First-principles data

Q: What does DFT-PBEsol give for intermetallic FePtCuNi2 (space group Cm) (20% unlike-species pairs, R3m ordering)?
A: The theoretical electronic band gap is 0.00 eV.

Q: What does DFT-r2SCAN give for intermetallic Ni2ZrGa (space group P63/mmc)?
A: The interband contribution to ε_2 at 0.5 eV is 21, the interband contribution to ε_2 at 0.75 eV is 36, the interband contribution to ε_2 at 1 eV is 21, the interband contribution to ε_2 at 1.25 eV is 17, the interband contribution to ε_2 at 1.5 eV is 16 and the interband contribution to ε_2 at 2 eV is 12.

Task: estimate the r2SCAN+rVV10 result for the sodium cerium uranium sulfide Na3Ce3US8 (space group R-3m).
Answer: minimum U–S interatomic distance 2.72 Å, minimum Ce–S interatomic distance 2.85 Å and minimum Na–S interatomic distance 2.94 Å

Task: estimate the r2SCAN+rVV10 result for ScSbTe (space group P4/nmm).
Answer: heat of formation -1.00 eV/atom

Q: What does r2SCAN+rVV10 give for Ba6Bi2Br3I (space group C2/m)?
A: The average Ba Bader charge is 1.26 e, the average Bi Bader charge is -1.84 e, the average I Bader charge is -1.00 e and the average Br Bader charge is -0.95 e.

Q: What does DFT-r2SCAN give for SrLa5N6 (space group C2/m)?
A: The unscreened free-electron (Drude) plasma energy is 2.27 eV, the lowest principal unscreened plasma frequency is 1.99 eV, the energy of the lowest-lying plasmon is 1.02 eV, the width Δ(ħω) of the transparency band above the plasmon is 0.02 eV, the α_s (opaque sample) is 74 % and the luminous transmittance T_lum for a 10 nm thin film is 67 %.

Task: estimate the r2SCAN+rVV10 with HSE06 band edges result for I4/mmm TaNi2(001) on P-3m1 SnS2(0001) (remark: this method failed a lab check: a barrier's change between two metals on one substrate).
Answer: E_c − E_F at the interface 0.90 eV and E_F − E_v at the interface 1.38 eV

Task: estimate the DFT-HSE06 result for Al substituting for Ga at the Au(001)/GaAs(001) interface (at a coverage of 1.56 × 10¹⁴ atoms cm⁻²) (remark: an idealized interface; the same calculation in r2SCAN failed its lab check on Si and Ge).
Answer: n-type SBH 0.87 eV and p-type Schottky barrier height 0.48 eV

Task: estimate the r2SCAN+rVV10 result for a ZrAl3(001)/AlInP2(001) [zincblende (100)] stack (remark: this method failed a lab check: work of separation).
Answer: ideal work of separation 1.88 J m-2

Task: estimate the DFT-r2SCAN result for ZrNbGeC (space group P-3m1).
Answer: Zr-site V_zz 1.77 ×10²¹ V/m², zirconium electric field gradient (EFG) asymmetry parameter 0.00, size of the Zr NMR quadrupolar coupling C_Q 7.54 MHz, highest Zr NQR frequency 2.26 MHz, Nb-site V_zz -1.93 ×10²¹ V/m² and niobium electric field gradient (EFG) asymmetry parameter 0.00

Task: estimate the DFT-r2SCAN result for HfFeIn5 (space group P4/mmm).
Answer: Hf-site V_zz -4.97 ×10²¹ V/m², hafnium electric field gradient (EFG) asymmetry parameter 0.00, size of the Hf NMR quadrupolar coupling C_Q 405 MHz, highest Hf NQR frequency 86.8 MHz, Fe-site V_zz 1.35 ×10²¹ V/m² and iron electric field gradient (EFG) asymmetry parameter 0.00

Task: estimate the DFT-r2SCAN result for KNa4O5Sb (space group C2/m).
Answer: electron band mass 0.41 m_e

Task: estimate the r2SCAN+U result for plutonium(III) chloride (PuCl3) (space group P63/m).
Answer: μ_0M_s 0.57 T

Q: What does DFT-r2SCAN give for the yttrium rhodium silicide Y2RhSi (space group Amm2)?
A: The hyperbolic window width is 0.00 eV and the interband ε_2 averaged over 800–2500 nm is 39.

Task: estimate the SevenNet-l3i5 (machine-learned potential) result for ZrRuPtZn (space group Pmmm).
Answer: heat of formation -0.65 eV/atom

Q: What does DFT-r2SCAN give for intermetallic Ca2PdAl3 (space group Cm)?
A: The modulus of elasticity in shear is 30 GPa and the E is 78 GPa.

Q: What does r2SCAN, from the Fermi surface give for intermetallic Cu2HfIn (space group P63/mmc)?
A: The ⟨ħω_p⟩ is 3.80 eV.

Q: What does r2SCAN with HSE06 band edges give for a missing Nb atom in lithium tantalum niobium oxide Li4Ta3NbO12 (space group R3)?
A: The unpaired-spin count for q = +2 is 1, the unpaired-spin count for q = +1 is 0.00, the unpaired-spin count for q = 0 is 1 and the unpaired-spin count for q = -5 is 0.00.

Task: estimate the r2SCAN + spin-orbit coupling result for holes in bismuth orthoniobate (BiNbO4) (space group I41/a).
Answer: maximum S²σ/τ at room temperature 19 ×10¹⁰ W/(m K² s), maximum S²σ/τ at 600 K 39 ×10¹⁰ W/(m K² s) and maximum S²σ/τ at 900 K 57 ×10¹⁰ W/(m K² s)

Task: estimate the r2SCAN+rVV10 result for the barium chloride BaCl4 (space group P-1).
Answer: theoretical lowest direct bandgap 2.89 eV

Q: What does DFT-r2SCAN give for intermetallic Sr2MgCu3Ga4 (space group P-4m2)?
A: The real part of the dielectric constant at a wavelength of 633 nm is -15 and the ε″(633 nm) is 12.

Task: estimate the DFT-PBEsol result for lanthanum cobaltate (LaCoO3) (space group Imma) (constrained to the LaAlO3 lattice).
Answer: lowest optical phonon frequency at Γ (imaginary shown as negative) 64.05 1/cm

Task: estimate the DFT-r2SCAN result for C2CdNiO6 (space group R-3).
Answer: V/N 10.1 Å³ per atom

Q: What does DFT-r2SCAN give for intermetallic FeCo2Al8 (space group Immm)?
A: The heat of formation is -0.28 eV/atom.

Task: estimate the optB88-vdW result for CrB-type YGe (space group Cmcm) (remark: doubtful: it includes the strain energy of another functional's geometry).
Answer: heat of formation -0.89 eV/atom

Q: What does DFT-r2SCAN give for intermetallic Nb5Ga4 (space group P63/mcm)?
A: The unscreened plasma frequency is 2.64 eV, the √⟨v_F²⟩ is 3.46 ×10⁵ m/s, the resistivity–mean free path product (ρλ) is 26.3 ×10⁻¹⁶ Ω m², the min. plasma freq. is 2.43 eV, the highest plasma frequency ω_p in any direction is 3.00 eV and the electrical resistivity times electron mean free path (ρ·λ) for transport along the best axis is 22.9 ×10⁻¹⁶ Ω m².

Task: estimate the DFT-HSE06 result for O5SiSnZn (space group P21/m).
Answer: total magnetic moment per atom 0.00 Bohr magnetons per atom

Q: What does DFT-r2SCAN give for ErNiSi2 (space group Cmcm)?
A: The dip position in the reflection spectrum is 660 nm and the reflectivity at the dip wavelength is 46 %.

Task: estimate the r2SCAN+rVV10 result for the aluminum americium chloride Al2AmCl8 (space group P2/c).
Answer: number of 3p electrons per chlorine atom in filled states 5.4 and occupied Cl 3p band center relative to the valence band maximum -5.33 eV

Q: What does r2SCAN+rVV10 give for C34H8Cu4F20 (space group P-1)?
A: The energy above the convex hull is 406 meV atom⁻¹, the cohesive energy is 5.27 eV/atom and the theoretical density is 2.30 g cm⁻³.

Task: estimate the sX-LDA result for the hafnium titanium fluoride HfTiF6 (space group Fm-3m).
Answer: total magnetic moment per atom 0.25 Bohr magnetons per atom

Q: What does DFT-r2SCAN give for the chromium zirconium vanadium nitride CrZr2VN4 (space group Imma)?
A: The maximum magnetic moment on an individual atom is 2.25 μB, the μ_0M_s is 0.28 T, the abs(P(E_F)) is 44 % and the magnetic energy difference ΔE = E_other − E_FM (lowest-energy other order) is -24 meV per magnetic atom.